First-principles data

compound & symmetry & functional & result \\
\hline
Ti3CBi & Cmcm & r2SCAN+rVV10 & unit cell volume 320.0 Å³; number of formula units Z 4 \\
Cd(OH)Cl & P-3m1 & HSE06+D3 & unit cell volume (16 atoms) 244.3 Å³ \\
LaCu3AlTc3O12 & P21/m & r2SCAN+U & unit cell volume (Z = 2) 418.0 Å³; volume per atom 10.45 Å³ \\
Ni2H & R-3m & optB88-vdW & unit cell volume (hexagonal axes) 71.19 Å³; number of atoms in the cell 9; volume per atom 7.910 Å³ \\
TaS2 & R-3m & vdW-DF2 & unit cell volume (hexagonal axes, Z = 3) 196.1 Å³; volume per atom 21.79 Å³ \\
Sc2ZnAl3 & R-3m & r2SCAN & unit cell volume (hexagonal axes, 18 atoms) 316.1 Å³; volume per atom 17.56 Å³ \\
ordered ReS1.5Se0.5 & P3m1 & PBE+D3(BJ) & unit cell volume 104.4 Å³; number of atoms in the cell 6 \\
ZrRhGa & P-62m & PET-OMat-S (machine-learned potential) & unit cell volume (9 atoms) 155.0 Å³; volume per atom 17.22 Å³ \\
AgTe & F-43m & MS2 & unit cell volume (8 atoms) 237.1 Å³ \\
Ga3AlN4 & Pm & LDA & unit cell volume 86.72 Å³; number of formula units Z 1 \\
Hg7Se5Te2 & R3m & r2SCAN & unit cell volume (hexagonal axes, Z = 3) 1316 Å³ \\
Ag4ZnIn2 & C2/m & r2SCAN+D3(BJ)-ATM & unit cell volume (Z = 2) 265.6 Å³ \\